Computed values

rev-vdW-DF2 gives Ba3Ti2S6 (space group I4/mmm) a net moment of 0.41 μB/formula unit.
r²SCAN+rVV10 gives triclinic Ga$_3$OCl$_5$ (space group #2) a net moment of 0.00 μB/formula unit.
r²SCAN+U gives monoclinic Cu$_8$Fe$_2$O$_5$(PO$_4$)$_4$ (space group #12) a net moment of 0.00 μB/formula unit.
SCAN gives tetragonal Ca$_2$RuNbO$_6$ (space group #87) (remark: another spin order may be lower) a net moment of 1.0 μB/formula unit.
BEEF-vdW predicts that monoclinic MnAu$_4$ (space group #12) (remark: not the ground state) has a net moment of 0.00 μB/formula unit.
r²SCAN+rVV10 gives monoclinic Fr$_2$AmCl$_8$ (space group #12) a net moment of 0.00 μB/formula unit.
HSE06 gives rutile NiF$_2$ a net moment of 0.00 μB/formula unit.
optB88-vdW predicts that monoclinic WCr$_3$O$_8$ (space group #6) (remark: doubtful: the k-mesh, or the interpolation on it, may be too coarse; another spin order may be lower) has a net moment of 7.48 μB/formula unit.
r²SCAN+rVV10 predicts that cubic Ag$_2$O has a net moment of 0.00 μB/formula unit.
r2SCAN gives epsilon-HfH2 (space group I4/mmm) a net moment of 0.00 μB/formula unit.
PBE gives cubic LiPd$_2$Tl (space group #225) a net moment of 0.00 μB/formula unit.
PBE gives PtFe3 (space group R-3m) a net moment of 8.45 μB/formula unit.
HSE06 gives cubic Na$_2$MoO$_4$ (space group #227) a net moment of 0.00 μB/formula unit.
r2SCAN predicts that cubic PtNi$_7$ (space group #225) has a net moment of 5.40 μB/formula unit.
r2SCAN gives orthorhombic TiNb$_2$Al (space group #40) (remark: the magnetic order is undecided) a net moment of 0.47 μB/formula unit.
r2SCAN gives PmMg9Cd6Bi11 (space group P1) (remark: 4f moments left out) a net moment of 0.00 μB/formula unit.